Calculated properties

We ran r²SCAN on hexagonal V4InGeC2 [P-6m2, no. 187] and found that its permittivity at 633 nm (ε1) is 7.1 and its permittivity at 633 nm (ε2) is 24.
We ran r²SCAN on orthorhombic Nb6Mo5Zn [Immm, no. 71] and found that its permittivity at 633 nm (ε1) is -5.1 and its permittivity at 633 nm (ε2) is 32.
When orthorhombic LaNi2Al [Pmmn, no. 59] is calculated with r²SCAN, the permittivity at 633 nm (ε1) is -4.7 and the permittivity at 633 nm (ε2) is 17.
When hexagonal ScRuSb [P-62m, no. 189] is calculated with r²SCAN, the permittivity at 633 nm (ε1) is 11 and the permittivity at 633 nm (ε2) is 17.
When Sc3ZrAl2 [P4/mmm] is calculated with r²SCAN, the permittivity at 633 nm (ε1) is -1.0 and the permittivity at 633 nm (ε2) is 24.
When stibiopalladinite (Pd5Sb2) is calculated with r²SCAN, the permittivity at 633 nm (ε1) is -5.7 and the permittivity at 633 nm (ε2) is 17.
We ran r²SCAN on monoclinic Pd3PtGe [C2/m, no. 12] and found that its permittivity at 633 nm (ε1) is -7.6 and its permittivity at 633 nm (ε2) is 18.
We ran r²SCAN on In7Ga2Bi2 [C2/m] and found that its permittivity at 633 nm (ε1) is -36 and its permittivity at 633 nm (ε2) is 25.
We ran r²SCAN on orthorhombic HfTiAs2Te2 [Imm2, no. 44] and found that its permittivity at 633 nm (ε1) is 7.0 and its permittivity at 633 nm (ε2) is 18.
When monoclinic Y5ZrSb6 [C2/m, no. 12] is calculated with r²SCAN+rVV10, the permittivity at 633 nm (ε1) is 9.0 and the permittivity at 633 nm (ε2) is 14.
We ran r²SCAN+rVV10 on monoclinic Ta2PtSe6 [C2/m, no. 12] and found that its permittivity at 633 nm (ε1) is 11 and its permittivity at 633 nm (ε2) is 6.4.
We ran r²SCAN on triclinic Ta3Nb2Au2 [P-1, no. 2] and found that its permittivity at 633 nm (ε1) is -8.2 and its permittivity at 633 nm (ε2) is 27.
We ran r²SCAN on tetragonal HfTiRh [P4/mmm, no. 123] and found that its permittivity at 633 nm (ε1) is 3.3 and its permittivity at 633 nm (ε2) is 29.
When tetragonal Sr2Pd4AuAs3 [P-4m2, no. 115] is calculated with r²SCAN, the permittivity at 633 nm (ε1) is -3.1 and the permittivity at 633 nm (ε2) is 13.
We ran r²SCAN on LaCu10In [Pmmm] and found that its permittivity at 633 nm (ε1) is -12 and its permittivity at 633 nm (ε2) is 15.
We ran r²SCAN on rhombohedral SrAu2Zn [R-3m, no. 166] and found that its permittivity at 633 nm (ε1) is -11 and its permittivity at 633 nm (ε2) is 9.8.
We ran r²SCAN on tetragonal Sr2Ir2InSi [P4mm, no. 99] and found that its permittivity at 633 nm (ε1) is 1.7 and its permittivity at 633 nm (ε2) is 14.
We ran r²SCAN+rVV10 on tetragonal LiLaBi2 [P4/nmm, no. 129] and found that its permittivity at 633 nm (ε1) is 8.0 and its permittivity at 633 nm (ε2) is 11.
When hexagonal Zr10Sn3Sb3 [P-62m, no. 189] is calculated with r²SCAN, the permittivity at 633 nm (ε1) is 1.4 and the permittivity at 633 nm (ε2) is 18.
We ran r²SCAN on cubic Co2TiGe [Fm-3m, no. 225] and found that its permittivity at 633 nm (ε1) is 25.
When HfCrIr2 [P4/mmm] is calculated with r²SCAN, the permittivity at 633 nm (ε1) is 1.9 and the permittivity at 633 nm (ε2) is 26.
We ran r²SCAN on Ca3Ni4Al7 [C2/m] and found that its permittivity at 633 nm (ε1) is -7.8 and its permittivity at 633 nm (ε2) is 18.
When tetragonal SrOs2P2 [I4/mmm, no. 139] is calculated with r²SCAN, the permittivity at 633 nm (ε1) is 3.3 and the permittivity at 633 nm (ε2) is 11.
When orthorhombic SrPd2Zn3 [Cmcm, no. 63] is calculated with r²SCAN, the permittivity at 633 nm (ε1) is -7.7 and the permittivity at 633 nm (ε2) is 11.